DFT results

With GGA-PBEsol, we obtain for Ti2InAl [I-4m2] a unit cell volume (8 atoms) of 138.9 Å³ and a volume per atom of 17.36 Å³.
Calculations on defect pyrochlore CsW2O6 with DFT-LDA yield a unit cell volume (72 atoms) of 1086 Å³.
With r2SCAN meta-GGA, we obtain for Y3InN4 [Pm-3m] a unit cell volume (8 atoms) of 114.0 Å³.
Calculations on Mg2ScSbO6 [R3, #146] with GGA-PBEsol yield a unit cell volume (hexagonal axes, Z = 3) of 330.2 Å³.
With r²SCAN+rVV10, we obtain for Tl3Dy2AcTe6 [C2/m] a unit cell volume of 859.7 Å³ and a number of formula units Z of 2.
With GGA-PBE, we obtain for Pd4GeSi [C2/m, #12] a unit cell volume of 364.3 Å³, a number of formula units Z of 4 and a volume per atom of 15.18 Å³.
With HSE06 hybrid DFT, we obtain for inverse spinel Mg2SnO4 [Imma] a unit cell volume of 322.3 Å³ and a number of atoms in the cell of 28.
With rev-vdW-DF2, we obtain for MoPt3SSe4Te3 [Pm, #6] a unit cell volume of 267.4 Å³ and a number of formula units Z of 1.
Calculations on Mn3Sn2 [Pnma, #62] with HSE12 (remark: doubtful) yield a unit cell volume (20 atoms) of 423.1 Å³ and a volume per atom of 21.15 Å³.
With r2SCAN meta-GGA, we obtain for Cs18Ti4O17 [P-1, #2] a unit cell volume of 1011 Å³ and a number of formula units Z of 1.
With r²SCANh, we obtain for lutetium monosilicide [Cmcm, #63] a unit cell volume of 159.1 Å³ and a number of formula units Z of 4.
Calculations on α-quartz GeO2 [P3221] with DFT-LDA yield a unit cell volume (Z = 3) of 115.0 Å³.
With PET-MAD-S 1.6 (machine-learned potential), we obtain for IrSe2 [P42/mnm] a unit cell volume (Z = 2) of 122.8 Å³.
Calculations on ScTa2Al4 [I4/mmm] with r2SCAN meta-GGA yield a unit cell volume of 247.0 Å³, a number of atoms in the cell of 14 and a volume per atom of 17.64 Å³.
With r²SCAN+D3, we obtain for CrC6O6 [Pnma] (remark: D3 may have made this false) a unit cell volume (52 atoms) of 753.0 Å³ and a volume per atom of 14.48 Å³.
Calculations on ordered La5Sn1.5Ge1.5 [P-62m, #189] with r2SCAN meta-GGA yield a unit cell volume (16 atoms) of 520.0 Å³.
Calculations on TiNbO4 [I-4m2] with WC yield a unit cell volume (12 atoms) of 146.2 Å³.
With r2SCAN meta-GGA, we obtain for Ta2AsP [P-6m2] a unit cell volume (4 atoms) of 66.21 Å³.
With GGA-PBEsol, we obtain for V2GaSi [P63/mmc, #194] a unit cell volume (8 atoms) of 117.5 Å³ and a volume per atom of 14.68 Å³.
With GGA-PBEsol, we obtain for Rb2HgF4 [I4/mmm, #139] a unit cell volume (Z = 2) of 288.0 Å³ and a volume per atom of 20.57 Å³.
With r2SCAN meta-GGA, we obtain for Fr3CsBr4F4 [Amm2, #38] a unit cell volume (24 atoms) of 776.4 Å³.
Calculations on Sn2GeSi [P-4m2] with r2SCAN meta-GGA yield a unit cell volume of 111.7 Å³ and a number of atoms in the cell of 4.
With OFR2, we obtain for Hf2TiN [Cmmm] a unit cell volume of 128.9 Å³, a number of atoms in the cell of 8 and a volume per atom of 16.12 Å³.
Calculations on CoWP [Pnma, #62] with GGA-PBE yield a unit cell volume of 146.5 Å³, a number of atoms in the cell of 12 and a volume per atom of 12.21 Å³.
Calculations on rock salt barium sulfide with PBE+D3 yield a unit cell volume of 259.3 Å³, a number of atoms in the cell of 8 and a volume per atom of 32.42 Å³.
With r²SCAN+U, we obtain for PbTiF5 [C2/c, #15] a unit cell volume (Z = 4) of 474.9 Å³ and a volume per atom of 16.96 Å³.
With r2SCAN meta-GGA, we obtain for Sr2SnGe2 [P2/m, #10] a unit cell volume of 141.1 Å³ and a number of formula units Z of 1.
With SevenNet-l3i5 (machine-learned potential), we obtain for barium indate [C2/m, #12] a unit cell volume (18 atoms) of 325.7 Å³.
With MEAM (force field), we obtain for MnCo7 [Fm-3m, #225] a unit cell volume of 355.5 Å³ and a number of formula units Z of 4.
With DFT-LDA, we obtain for Nb2MnFeIr2Al2 [P-4m2, #115] a unit cell volume of 108.8 Å³, a number of formula units Z of 1 and a volume per atom of 13.60 Å³.
With r²SCAN+rVV10, we obtain for Bi2Ga2Se5 [P-3m1, #164] a unit cell volume of 226.1 Å³ and a number of atoms in the cell of 9.
Calculations on Rb2LiAlF6 [Fm-3m, #225] with GGA-PBEsol yield a unit cell volume of 523.6 Å³ and a number of formula units Z of 4.